Calculated properties

[DFT (LDA)] Ge2ZrHfO6 (P4/mmm): conventional cell volume = 132.4 Å³, number of atoms in the cell = 10, volume per atom = 13.24 Å³
[r2SCAN+rVV10] rhombohedral Sn2MnTe4 (R-3m): unit cell volume (hexagonal axes) = 632.9 Å³, number of atoms in the cell = 21, volume per atom = 30.14 Å³
[r2SCAN+rVV10] rhombohedral BaGa2I6 (R3): cell volume (hexagonal axes) = 1172 Å³, number of atoms in the cell = 27
[DFT-r2SCAN] monoclinic Ag2CdGeS2Te2 (C2): cell volume V (Z = 2) = 433.8 Å³
[DFT-PBEsol] tetragonal K2In2IClBr2 (P4mm): conventional cell volume = 246.9 Å³, number of formula units Z = 1
[HSE06+D3] CdBi2S4 (R-3m): cell volume (hexagonal axes, Z = 3) = 514.2 Å³
[DFT-r2SCAN] Li3SmDy2S6 (C2/m): volume of the conventional unit cell = 497.5 Å³, number of atoms in the cell = 24
[DFT-r2SCAN] monoclinic V3O (C2/m): conventional cell volume (Z = 2) = 89.92 Å³